Calculated properties

According to r2SCAN, Cs2ZrF6 (cesium hexafluorozirconate) (P-3m1) has a lattice vibrational entropy at 50 K of 56.7 J/(mol K), a lattice vibrational entropy at 100 K of 134.1 J/(mol K), a lattice vibrational entropy at 200 K of 243.9 J/(mol K), a lattice vibrational entropy at 298 K of 319.5 J/(mol K), a lattice vibrational entropy at 600 K of 467.1 J/(mol K) and a lattice vibrational entropy at 1000 K of 579.6 J/(mol K).

According to PBEsol+DMFT, CoN (cobalt mononitride) (F-43m) has a γ of 5.204 mJ/(mol K²).